Simulation summary

MACE-MPA-0 (machine-learned potential) run on NiLa2Ba [R3m] finished: conventional cell volume (hexagonal axes, 12 atoms) = 453.1 Å³
DFT (r2SCAN) run on LiBO2 [R-3] finished: unit cell volume (hexagonal axes, 72 atoms) = 701.3 Å³
EAM (force field) run on Ta2Ti [P63/mmc] finished: cell volume V = 105.8 Å³, number of atoms in the cell = 6, volume per atom = 17.63 Å³
DFT (PBEsol) run on W5AlTa4 [P4/mmm] finished: volume of the unit cell (10 atoms) = 162.7 Å³
DFT (r2SCAN) run on GaFeIr2 [Fm-3m] finished: unit-cell volume = 218.9 Å³, number of formula units Z = 4, volume per atom = 13.68 Å³
MACE-MPA-0 (machine-learned potential) run on LiAu7O4 [C2/m] finished: unit cell volume (Z = 2) = 416.2 Å³
r2SCAN+D3(BJ) run on C3H5ClN2Se [P21/c] finished: volume of the unit cell (48 atoms) = 608.4 Å³, volume per atom = 12.67 Å³
GAM run on PdWV [P4/nmm] finished: unit cell volume = 89.95 Å³, number of atoms in the cell = 6
hybrid DFT (HSE06) run on AgBa2SbO6 [I4/m] finished: volume of the conventional unit cell (Z = 2) = 290.2 Å³
rSCAN run on IrNaSe2 [P-3m1] finished: cell volume = 82.13 Å³, number of atoms in the cell = 4, volume per atom = 20.53 Å³
DFT (LDA) run on hexagonal NbB2 finished: unit-cell volume (3 atoms) = 26.67 Å³
DFT (PBEsol) run on SnCdF6 [P4/mmm] finished: cell volume (Z = 1) = 152.5 Å³
r2SCAN+rVV10 run on ZrBBi [P-3m1] finished: unit cell volume (6 atoms) = 115.7 Å³, volume per atom = 19.29 Å³
hybrid DFT (HSE06) run on Zn4YCa [Immm] finished: volume of the unit cell (12 atoms) = 255.0 Å³, volume per atom = 21.25 Å³
r2SCAN+rVV10 run on RuPSe [P21/c] finished: volume of the conventional unit cell = 195.4 Å³, number of formula units Z = 4
DFT (r2SCAN) run on Ir2BaSi2 [P21/c] finished: volume of the unit cell (Z = 4) = 411.4 Å³